Calculated properties

Q: What does DFT (r2SCAN) give for CrB-type NbB [Cmcm]?
A: The bulk modulus B is 273 GPa.

Task: estimate the SCAN+rVV10 result for Mo6PtRh [Pm-3] (remark: doubtful).
Answer: electronic DOS in a window of about ±0.2 eV centered on the Fermi energy 1.015 states/eV per atom

Task: estimate the DFT (r2SCAN) result for the La-Y-Au compound La2Y3Au2 [C2/m, No. 12].
Answer: stiffness coefficient c46 -1.4 GPa

Task: estimate the r2SCAN+rVV10 result for AuTe2S [P-1].
Answer: mean atoms-in-molecules (AIM) basin volume for Au 23.2 Å3, mean atoms-in-molecules (AIM) basin volume for Te 27.9 Å3 and mean atoms-in-molecules (AIM) basin volume for S 27.8 Å3

Task: estimate the rev-vdW-DF2 result for TiSn2Te6 [R-3].
Answer: V/N 30.2 Å³/atom

Task: estimate the DD-RSH-CAM result for the point defect H_i in yttrium aluminum monoclinic [P2_1/c, No. 14].
Answer: transition level ε(-1/+1) measured from the VBM 5.16 eV and transition level ε(-1/+1) measured down from the CBM 2.59 eV

Q: What does DFT (r2SCAN) give for the Lu-Fe-Sn compound LuFe6Sn6 [P6/mmm, No. 191]?
A: The largest on-site spin moment (sphere-integrated) is 2.71 Bohr magnetons and the total energy of the lowest non-AM ordering minus that of the lowest AM ordering is -297 meV per magnetic atom.

Q: What does DFT (r2SCAN) give for LiYSeS [R3m, No. 160]?
A: The heat of formation is -2.04 eV atom⁻¹.

Q: What does a model fitted to full electron-phonon transport (PBEsol, on bands fitted to HSE06's, with spin-orbit coupling) give for 3R-MoSe2 [R3m] (carriers: electrons) (remark: not converged)?
A: The optimized power factor S²σ for electron doping (directional mean, model calibrated on full matrix elements) is 33 μW/(cm K²).

Q: What does DFT (PBEsol) give for ScV2 [I4/mmm] (remark: without LO-TO splitting)?
A: The maximum zone-center phonon frequency (no LO-TO splitting) is 281 cm⁻¹.

Q: What does HSE06+SOC give for mobile electrons in Sb2Se2S [R3m, No. 160]?
A: The Seebeck coefficient α for a doping density of 1e+18/cm³ at 900 K is -161 μV K⁻¹, the Seebeck coefficient α for a doping density of 1e+19/cm³ at 900 K is -294 μV K⁻¹ and the Seebeck coefficient α for a doping density of 1e+20/cm³ at 900 K is -154 μV K⁻¹.

Task: estimate the evGW0@r2SCAN result for SrTi3O7 (strontium titanium oxide) [P2_1/m, No. 11] (+2% axial strain along [100] at fixed cross-section).
Answer: calculated band gap 4.87 eV

Task: estimate the r2SCAN+U result for SrMn(PO4)2 [P-3, No. 147].
Answer: per-atom electron population of the occupied Mn(3d) states 4.7, normalized first moment of the occupied Mn 3d projected density of states about the VBM -4.22 eV, per-atom electron population of the occupied P(3p) states 1.0, normalized first moment of the occupied P 3p projected density of states about the VBM -4.97 eV, per-atom electron population of the occupied O(2p) states 5.0 and normalized first moment of the occupied O 2p projected density of states about the VBM -2.76 eV

Q: What does AM05 give for Ti3Zn2Ga [P4/mmm]?
A: The calculated band gap is 0.00 eV.

Task: estimate the DFT (r2SCAN) result for Y2PtCu3Ge4 (yttrium platinum copper germanide) [P-4m2, No. 115] (remark: metallic, and in good metals electrons carry most of the heat).
Answer: B/G 3.29, longitudinal wave speed cL 4.44 km s⁻¹, transverse speed of sound 2.07 km s⁻¹, mean sound velocity vm 2.33 km s⁻¹, ΘD 268 K and κph,min 0.72 W/m·K

Q: What does DFT (r2SCAN) give for In2Ti2O7 [C2/m]?
A: The bulk modulus B is 142 GPa.